DFT results

S3O4F6 [C2]
functional: r2SCAN+D4
unit cell volume: 361.4 Å³
number of formula units Z: 2
volume per atom: 13.90 Å³

Si5C4Ge [Imm2]
functional: DFT-r2SCAN
unit cell volume: 238.3 Å³
number of atoms in the cell: 20

tungsten(IV) oxide (WO2) [Fm-3m]
functional: PET-MAD-S 1.6 (machine-learned potential)
unit cell volume (Z = 4): 115.4 Å³

Ta2WPtGe4 [Pm]
functional: DFT-PBE
unit cell volume: 131.9 Å³
number of atoms in the cell: 8
volume per atom: 16.49 Å³

AgSrAsS3 [P213]
functional: DFT-r2SCAN
unit cell volume (24 atoms): 686.6 Å³

Au2LiAs [C2]
functional: DFT-PBE
unit cell volume (32 atoms): 642.9 Å³
volume per atom: 20.09 Å³

indium dichloride (InCl2) [Pnna]
functional: r2SCANh
unit cell volume (Z = 8): 763.7 Å³
volume per atom: 31.82 Å³

YLi2Ga2 [I4/mmm]
functional: DFT-PBEsol
unit cell volume (10 atoms): 180.5 Å³
volume per atom: 18.05 Å³